Simulation summary

r²SCAN gives orthorhombic RhScZn [Cmcm] a wavelength at the reflectance minimum of 460 nm and a R at the reflectance dip of 42 %.
r²SCAN+rVV10 gives NaLiPaCl6 [P-31c] a hull distance of 0.0 meV atom⁻¹, a cohesive energy of 4.17 eV/atom, a volumetric mass density of 3.41 g/cc and a ΔE_f with SOC of -2.225 eV/atom.
r²SCAN gives hexagonal Ga3GdNi2 [P6/mmm] a 4s-projected electron count per Ga site in the occupied bands of 1.0, an occupied Ga 4s band centre relative to E_F of -7.18 eV, a 4p-projected electron count per Ga site in the occupied bands of 2.4 and an occupied Ga 4p band centre relative to E_F of -3.68 eV.
r²SCAN predicts that SrAlSi [Cmcm] has a calculated energy gap of 0.00 eV. When SrAlSi (phase not stated) is measured, the band gap is 0 eV (a metal, no gap).
r²SCAN+rVV10 predicts that P6_3/mmc carbon(0001) on top of P6_3/mmc Ti2AlC(0001) has a work of separation per unit area of 2.24 J m-2, a shortest interatomic distance across the interface of 2.20 angstrom and a Φ(C) − Φ(Ti2AlC) of -0.63 eV.
r²SCAN gives Ca3NbN3 [Cmcm] (at 600 K) a phonon thermal conductivity in the a direction inside one 100 nm grain of 2.3 W m-1 K-1, a lattice contribution to the thermal conductivity along b within one grain of size 100 nm of 2.5 W m-1 K-1 and a c-axis κ_ph within one 100 nm crystallite of 2.7 W m-1 K-1.
r²SCAN predicts that tetragonal HfIn2Ti [P4/mmm] has a C_abs/V of a small sphere in water (400–700 nm) of 15 μm²/μm³ and a C_abs/V of a small sphere in water (700–1350 nm) of 5.6 μm²/μm³.
r²SCAN gives Cd3Mg2ZnSe5Te [Cm] an E_form of -0.93 eV/atom.
r²SCAN gives V2MnIr2CuAl2 [P-4m2] a Bader partial charge averaged over V sites of 1.12 e, a Bader partial charge averaged over Mn sites of 0.12 e, a Bader partial charge averaged over Ir sites of -2.88 e, a Bader partial charge averaged over Cu sites of -0.45 e and a Bader partial charge averaged over Al sites of 1.93 e.
r²SCAN+U gives triclinic BaDyFe4O7 [P1] an E_form of -2.23 eV/atom.
r²SCAN predicts that Ni3In [P63/mmc] has a net magnetic moment μ of 0.21 μB/atom.
r²SCAN predicts that hexagonal Mg2TiZn6 [P6/mmm] has a DOS at E_F of 0.32 per eV per atom.
r²SCAN gives orthorhombic B4GdOs [Pbam] an electric field gradient V_zz at Gd of 7.25 ×10²¹ V/m², a (V_xx − V_yy)/V_zz at the Gd site of 0.29, an absolute value of eQV_zz/h at the gadolinium nucleus of 223 MHz and a highest ν_NQR(Gd) of 113 MHz.
r²SCAN with HSE06 band edges predicts that interstitial O in BaGeOF4 [Pbcm] (in the growth that favours it most) has a midgap formation energy of 3.13 eV.
r²SCAN predicts that cubic Ge4Ir4Sr3 [I-43m] has an electric field gradient V_zz at Sr of -16.1 ×10²¹ V/m², a (V_xx − V_yy)/V_zz at the Sr site of 0.00, an absolute value of eQV_zz/h at the strontium nucleus of 119 MHz, a highest ν_NQR(Sr) of 19.8 MHz, an electric field gradient V_zz at Ge of -11.3 ×10²¹ V/m² and a (V_xx − V_yy)/V_zz at the Ge site of 0.00.
r²SCAN+U predicts that triclinic CaMn2O12Si4 [P1] has an elastic stiffness constant C44 of 66.6 GPa, an elastic stiffness constant C55 of 44.5 GPa, an elastic stiffness constant C66 of 57.7 GPa, an elastic stiffness constant C14 of -21.2 GPa, an elastic stiffness constant C15 of 0.0 GPa and an elastic stiffness constant C16 of 10.5 GPa.
r²SCAN gives orthorhombic B4Fe2Mo [Immm] a C_abs/V of a small sphere in water (400–700 nm) of 12 μm²/μm³ and a C_abs/V of a small sphere in water (700–1350 nm) of 4.5 μm²/μm³.
r²SCAN+rVV10 gives monoclinic C10H7FN2O2 [P2_1] a linear pressure coefficient of E_g of -71.5 meV/GPa, a calculated dE_g/d ln V of 1.03 eV, a calculated a_V (lowest direct gap) of 0.88 eV and a bulk modulus B of 14.5 GPa.
HSEsol predicts that the rhombohedral LuO3Y(11-20) surface [R3c] (film thickness 5.7 Å) (remark: doubtful: it includes the strain energy of another functional's geometry) has a γ_surf of 1.28 J m-2.
r²SCAN+rVV10 predicts that monoclinic C34H28CaN2O8P2 [C2] has an average volume of calcium atoms by Bader partitioning of 11.9 Å³, an average volume of carbon atoms by Bader partitioning of 11.1 Å³, an average volume of phosphorus atoms by Bader partitioning of 2.9 Å³, an average volume of oxygen atoms by Bader partitioning of 16.4 Å³, an average volume of nitrogen atoms by Bader partitioning of 15.0 Å³ and an average volume of hydrogen atoms by Bader partitioning of 6.9 Å³.
r²SCAN gives rhombohedral Co3Ti4 [R-3] a 3d-projected electron count per Ti site in the occupied bands of 3.0, an occupied Ti 3d band centre relative to E_F of -2.05 eV, a 3d-projected electron count per Co site in the occupied bands of 7.8 and an occupied Co 3d band centre relative to E_F of -2.58 eV.
r²SCAN gives monoclinic BiCa2IrO6 [P2_1/c] a volume per atom of 13.2 Å3/atom.
r²SCAN+rVV10 predicts that C16H12FeN8 [C2/c] has a hole effective mass m_h* at 15° from the (100) normal of 0.66 m0 and an effective hole mass parallel to b of 18 m0.
r²SCAN predicts that tetragonal AgPPt5 [P4/mmm] has a Bader partial charge averaged over Pt sites of -0.15 e, a Bader partial charge averaged over Ag sites of 0.34 e and a Bader partial charge averaged over P sites of 0.39 e.
r²SCAN+U+rVV10 gives triclinic Cl4CsFeLi [P-1] a hull distance of 50 meV atom⁻¹ and a volumetric mass density of 3.20 g/cc.
r²SCAN gives cubic HfKO6TiY [F-43m] a volume per atom of 12.5 Å3/atom.
HSE06 gives rhombohedral AsBiHg4Sr [R-3m] (2/2 superlattice) a calculated energy gap of 0.00 eV.
r²SCAN predicts that hexagonal AuC2SiTa4 [P-6m2] has a volume per atom of 14.3 Å3/atom.
vdW-DF2 gives rhombohedral AlCu2Sr [R-3m] (remark: without LO-TO splitting) a maximum zone-center phonon frequency (no LO-TO splitting) of 275 cm-1.
r²SCAN+rVV10 predicts that rhombohedral Sc2Se3 [R-3m] (temperature: 300 K) has a phonon thermal conductivity in the a direction inside one 100 nm grain of 5.3 W m-1 K-1, a lattice contribution to the thermal conductivity along b within one grain of size 100 nm of 5.3 W m-1 K-1 and a c-axis κ_ph within one 100 nm crystallite of 0.68 W m-1 K-1.
r²SCAN+U gives tetragonal GaMnO6Ta [P4_2nm] (temperature: 300 K) a 50% thermal conductivity accumulation frequency at 100 nm grain size of 97 cm-1 and a 90% thermal conductivity accumulation frequency at 100 nm grain size of 281 cm-1.
r²SCAN predicts that tetragonal La2Rh4Sb3Ti [P-4m2] has a magnetisation μ_0M of 0.10 T and a Fermi-level spin polarization of 30 %.